{"compound": "Ta₄PtNi", "space_group": "P4/mcc", "method": "r²SCAN", "unit-cell parameter a [Å]": 6.282, "unit-cell parameter c [Å]": 5.027, "mass density [g/cm^3]": 16.36, "mean nearest-neighbor separation [Å]": 2.585, "shortest interatomic distance d_min [Å]": 2.514}